Calculated properties

We ran optB88-vdW+U on tetragonal Na2ZnSiTe4 (space group I-4, #82) and found that its harmonic average of the effective mass of holes over crystal directions is 0.411 mₑ. When monolayer tin diselenide stacked on monolayer indium monoselenide is calculated with r2SCAN+rVV10 with HSE06 band edges (remark: this method failed a lab check: barrier for holes), the valence band offset Ev(InSe) − Ev(SnSe2) is 0.0160 eV. We ran r²SCAN on Y2MgGa3 (space group Fmmm) and found that its CIE 1976 lightness is 78, its CIELAB a* (+ red, − green) is 0.00, its CIELAB b* (+ yellow, − blue) is -1 and its chroma C* is 1. When tetragonal Sr2Pt3Al8 (space group P42/nmc, #137) is calculated with r²SCAN, the density of states at the Fermi energy including spin-orbit interaction is 0.22 per eV per atom. We ran r²SCAN on orthorhombic MnAl2Ge (space group Cmcm, #63) and found that its maximum sphere-projected spin moment is 1.91 μB. We ran HSE06+D3(BJ) on monoclinic NbOClBr2 (space group C2, #5) and found that its bulk elastic modulus is 19 GPa. We ran HSE06 on cubic LaMn2 (space group Fd-3m, #227) (remark: not the ground state; doubtful) and found that its V/N is 25.9 A^3/atom. When triclinic C30H18O6 (space group P-1, #2) is calculated with r2SCAN+rVV10, the valence-band separation Ev1 − Ev2 is 0.61 eV. When electrons in cubic Ba2ZnWO6 (space group Fm-3m, #225) is calculated with HSE06 + SOC, the maximum S²σ/τ at room temperature is 17 ×10¹⁰ W/(m K² s), the maximum S²σ/τ at 600 K is 34 ×10¹⁰ W/(m K² s) and the maximum S²σ/τ at 900 K is 38 ×10¹⁰ W/(m K² s). We ran r²SCAN on tetragonal Y5Co2Si (space group I4/mcm, #140) (remark: metallic, and in good metals electrons carry most of the heat) and found that its ratio of bulk modulus to shear modulus is 2.21, its longitudinal sound velocity is 4.42 km/s, its S-wave velocity VS is 2.35 km/s, its average speed of sound is 2.62 km/s, its Debye temperature TD is 272 K and its minimum phonon thermal conductivity is 0.62 W m-1 K-1. When orthorhombic BiGaO4 (space group Cmmm, #65) is calculated with r²SCAN, the 4p orbital population per Ga atom (occupied states) is 0.7, the EF-referenced center of mass of the occupied Ga 4p partial DOS is -3.63 eV, the 2p orbital population per O atom (occupied states) is 4.9 and the EF-referenced center of mass of the occupied O 2p partial DOS is -2.46 eV. We ran r²SCAN on triclinic Ba7Ag(BO3)6 (space group P-1, #2) and found that its axial strain εa (%) at a volume strain of 1% is 0.32, its percentage b-axis strain at 1% volumetric strain is 0.35 and its percent expansion of the c axis for 1% volume expansion is 0.49. We ran r²SCAN on Ce5Mn2B6 (space group R-3m) and found that its absolute value of the nuclear quadrupole coupling constant of boron is 0.495 MHz and its highest pure quadrupole resonance frequency of boron is 0.248 MHz. When CuRe2O8·4H2O (space group P-1) is calculated with HSE06, the largest sphere-integrated Cu moment magnitude is 0.80 μB. We ran PBEsol on trigonal Ge2BO3Br (space group P321, #150) and found that its lowest zone-center optical phonon frequency (negative if imaginary) is 74.55 cm-1, its mean high-frequency relative permittivity is 5.203, its directionally averaged lattice thermal conductivity κL at room temperature is 1.395 W m-1 K-1, its κph(300 K) perpendicular to the c axis is 1.552 W m-1 K-1, its c-axis κ_lat at room temperature is 1.081 W m-1 K-1 and its average lattice thermal conductivity of the isotopically pure crystal at room temperature is 1.415 W m-1 K-1. When tetragonal BaAgTeF (space group P4/nmm, #129) is calculated with GW (G₀W₀@r2SCAN), the theoretical band gap is 2.82 eV. When K5V3O10 (space group P41212) is calculated with r²SCAN, the V/N is 17.2 A^3/atom. We ran r2SCAN+rVV10 on rhombohedral Cs7Sn7SbSe12(02-21) surface (space group R3, #146) and found that its specific surface energy is 0.21 J/m2. We ran r²SCAN on monoclinic ScPt2Ga2 (space group P21/m, #11) and found that its imaginary part of the interband dielectric function at 3 eV is 13 and its imaginary part of the interband dielectric function at 5 eV is 9.9. We ran r²SCAN on monoclinic Ag2GeF6 (space group P21/c, #14) and found that its 2p orbital population per F atom (occupied states) is 5.6 and its VBM-referenced center of mass of the occupied F 2p partial DOS is -3.91 eV. We ran r²SCAN on orthorhombic Mg2Pd3Ag (space group Cmmm, #65) and found that its average Bader volume of Mg is 5.6 Å^3, its average Bader volume of Pd is 22.0 Å^3 and its average Bader volume of Ag is 17.4 Å^3. When a film of P-43m copper tantalum selenide (110) on P-3m1 Rb2PtC2(10-10) is calculated with r2SCAN+rVV10, the minimum interfacial distance is 2.08 Å. We ran HSE06 on tetragonal La2TiPt3Ge4 (space group P-4m2, #115) and found that its theoretical band gap is 0.00 eV. When amorphous Si56Mg44 oxynitride with 48% N is calculated with r2SCAN+rVV10 (remark: a learned potential made the glass), the volumetric mass density is 2.89 g/cc.